r2SCAN+rVV10 gives Cs4N2Br3 (C2/c) a formation energy from the elements of -1.40 eV per atom.

r2SCAN+U+rVV10 predicts that CoOHCl (P63mc) has an energy above the hull (EAH) of 29 meV atom⁻¹ and a ρ of 3.74 g/cm^3.

r²SCAN gives Cu2AuPS4 (I-42m) a dNN(P–S) of 2.09 Å, a dNN(Cu–S) of 2.29 Å and a dNN(Au–S) of 2.50 Å.

r2SCAN+rVV10 predicts that MoSTe/molybdenum diselenide bilayer has an areal binding energy of 17.86 meV/Å^2, a vertical distance between the layers of 3.733 Å and an interfacial dipole step ΔV of -0.118 eV.

r²SCAN predicts that ordered In0.5Al0.5Sb (P-4m2) has a conduction band edge slope dE_c/dT at 300 K with fixed lattice parameters of -0.17 meV/K, a zero-point shift ΔE_CBM excluding lattice expansion of -15 meV and a conduction band edge shift at 300 K (fixed lattice) of -55 meV.

r2SCAN+rVV10 gives the (100) surface of Rb2LiDyBr6 (Fm-3m) (ending in half a plane of Rb2Br2 over LiDyBr4, from the bulk band edges) (remark: 4f levels left out) a surface IP of 6.19 eV.

PBEsol with the coupling to phonons gives Al2GaZn2 (I4/mmm) a Sommerfeld constant γ of 6.21 mJ/(mol K²).

r²SCAN gives interstitial H in TiTa2B6 (P6/mmm) a H–host binding energy for a single guest atom of -2.50 eV, a volume change on inserting one H atom of 2.6 Å³ and a total magnetic moment of the cell with one extra H atom relative to the pristine cell of 0.00 μB.